r2SCAN run on ZrTa2C3 (P-3m1) finished: unit cell volume = 70.28 Å³, number of atoms in the cell = 6, volume per atom = 11.71 Å³
r2SCAN run on Ca5Au4In (P4/mmm, no. 123) finished: unit-cell volume = 245.6 Å³, number of formula units Z = 1